Ag2Mg2F7 in Fd-3m / DFT (r2SCAN) (remark: metallic, and in good metals electrons carry most of the heat) / bulk over shear modulus 3.03 / longitudinal sound speed 5.35 km/s / transverse sound speed 2.56 km/s / mean sound speed 2.88 km/s / Debye temperature 372 K / minimum lattice thermal conductivity 1.1 W/(m K)
intermetallic Sr3CaMg in C2/m / DFT (r2SCAN) (remark: metallic, and in good metals electrons carry most of the heat) / bulk over shear modulus 2.26 / longitudinal sound speed 3.18 km/s / transverse sound speed 1.68 km/s / mean sound speed 1.87 km/s / Debye temperature 156 K / minimum lattice thermal conductivity 0.28 W/(m K)
BaY2O4 in Cmcm / DFT (r2SCAN) / bulk over shear modulus 2.09 / longitudinal sound speed 5.95 km/s / transverse sound speed 3.22 km/s / mean sound speed 3.59 km/s / Debye temperature 426 K / minimum lattice thermal conductivity 1.1 W/(m K)
intermetallic Mn2TiGa in Fm-3m / DFT (r2SCAN) (remark: metallic, and in good metals electrons carry most of the heat) / bulk over shear modulus 1.50 / longitudinal sound speed 4.95 km/s / transverse sound speed 2.94 km/s / mean sound speed 3.26 km/s / Debye temperature 400 K / minimum lattice thermal conductivity 1.0 W/(m K)
Ca2As (calcium arsenide) in I4/mmm / r²SCAN+rVV10 / bulk over shear modulus 1.19 / longitudinal sound speed 5.29 km/s / transverse sound speed 3.33 km/s / mean sound speed 3.67 km/s / Debye temperature 364 K / minimum lattice thermal conductivity 0.74 W/(m K)
LaNi3Ge2 in P63/mmc / DFT (r2SCAN) (remark: metallic, and in good metals electrons carry most of the heat) / bulk over shear modulus 3.20 / longitudinal sound speed 4.76 km/s / transverse sound speed 2.24 km/s / mean sound speed 2.52 km/s / Debye temperature 296 K / minimum lattice thermal conductivity 0.80 W/(m K)
Sr2Rh3Sb4 (strontium rhodium antimonide) in Fmmm / DFT (r2SCAN) (remark: metallic, and in good metals electrons carry most of the heat) / bulk over shear modulus 1.57 / longitudinal sound speed 3.45 km/s / transverse sound speed 2.02 km/s / mean sound speed 2.24 km/s / Debye temperature 231 K / minimum lattice thermal conductivity 0.50 W/(m K)
Ba2GeSb4S10 in P42/mbc / r²SCAN+rVV10 / bulk over shear modulus 1.41 / longitudinal sound speed 3.42 km/s / transverse sound speed 2.07 km/s / mean sound speed 2.28 km/s / Debye temperature 230 K / minimum lattice thermal conductivity 0.48 W/(m K)
Sr4PtO6 (strontium platinum oxide) in R-3c / DFT (r2SCAN) / bulk over shear modulus 1.92 / longitudinal sound speed 5.23 km/s / transverse sound speed 2.90 km/s / mean sound speed 3.23 km/s / Debye temperature 391 K / minimum lattice thermal conductivity 1.0 W/(m K)
Ge2MoO6 in C2/c / r²SCAN+U / bulk over shear modulus 1.62 / longitudinal sound speed 5.60 km/s / transverse sound speed 3.26 km/s / mean sound speed 3.62 km/s / Debye temperature 456 K / minimum lattice thermal conductivity 1.2 W/(m K)
Li3CeSb2 (lithium cerium antimonide) in P-3m1 / DFT (r2SCAN) / bulk over shear modulus 1.33 / longitudinal sound speed 4.20 km/s / transverse sound speed 2.58 km/s / mean sound speed 2.85 km/s / Debye temperature 299 K / minimum lattice thermal conductivity 0.65 W/(m K)
Cr3FeAs4 (chromium iron arsenide) in P2/m / DFT (r2SCAN) (remark: metallic, and in good metals electrons carry most of the heat) / bulk over shear modulus 1.73 / longitudinal sound speed 5.25 km/s / transverse sound speed 3.00 km/s / mean sound speed 3.33 km/s / Debye temperature 389 K / minimum lattice thermal conductivity 0.96 W/(m K)
olivine-type Mn2SnSe4 / r²SCAN+rVV10 / bulk over shear modulus 2.30 / longitudinal sound speed 3.92 km/s / transverse sound speed 2.06 km/s / mean sound speed 2.30 km/s / Debye temperature 236 K / minimum lattice thermal conductivity 0.53 W/(m K)
intermetallic Sr3RhSn3 in C2/m / DFT (r2SCAN) (remark: metallic, and in good metals electrons carry most of the heat) / bulk over shear modulus 2.00 / longitudinal sound speed 3.63 km/s / transverse sound speed 1.99 km/s / mean sound speed 2.21 km/s / Debye temperature 211 K / minimum lattice thermal conductivity 0.43 W/(m K)
Li2Ba2ThSe5 (lithium barium thorium selenide) in C2/m / r²SCAN+rVV10 / bulk over shear modulus 1.78 / longitudinal sound speed 3.49 km/s / transverse sound speed 1.98 km/s / mean sound speed 2.20 km/s / Debye temperature 217 K / minimum lattice thermal conductivity 0.45 W/(m K)
CuPtSe4 in P2/m / DFT (r2SCAN) (remark: metallic, and in good metals electrons carry most of the heat) / bulk over shear modulus 1.39 / longitudinal sound speed 3.07 km/s / transverse sound speed 1.86 km/s / mean sound speed 2.05 km/s / Debye temperature 222 K / minimum lattice thermal conductivity 0.50 W/(m K)